- Rh2CsP2 (I4/mmm, No. 139): DFT (r2SCAN) electrical resistivity at 300 K 19.9 μΩ·cm
- ZnLi2Ge (P63/mmc, No. 194): DFT (r2SCAN) electrical resistivity at 300 K 27.5 μΩ·cm
- Rh3ThB (Pm-3m, No. 221): DFT (r2SCAN) electrical resistivity at 300 K 11.9 μΩ·cm
- Pt2Al3 (P-3m1): DFT-PBEsol electrical resistivity at 300 K 6.2 μΩ·cm
- Pt (Fm-3m): DFT-PBEsol electrical resistivity at 300 K 8.3 μΩ·cm; vs lab value: resistivity 10 μΩ cm (bulk)
- CrB-type NbB (Cmcm, No. 63): DFT-PBEsol electrical resistivity at 300 K 9.0 μΩ·cm; vs lab value: resistivity 64.5 μΩ cm (CrB type, ceramic, hot-pressed)
- Th2Hg (I4/mcm): DFT-PBEsol electrical resistivity at 300 K 39.8 μΩ·cm
- AlMoTiC (P63mc, No. 186): DFT-PBEsol electrical resistivity at 300 K 24.0 μΩ·cm
- Al2CuAg (P3m1, No. 156): DFT-PBEsol electrical resistivity at 300 K 9.3 μΩ·cm
- Mo2TiTa (P2/m, No. 10): DFT-PBEsol electrical resistivity at 300 K 17.9 μΩ·cm
- δ-SnAu, external pressure of 6 GPa: DFT (r2SCAN) electrical resistivity at 300 K 10.8 μΩ·cm; vs lab value: SnAu (P63/mmc) at ambient pressure: resistivity 11.1 μΩ cm (298 K)
- hcp Y (P63/mmc), at 1.5 GPa: DFT-PBEsol electrical resistivity at 300 K 53.3 μΩ·cm; vs lab value: Y (hcp, P63/mmc) at ambient pressure: resistivity 55.6 μΩ cm (298 K)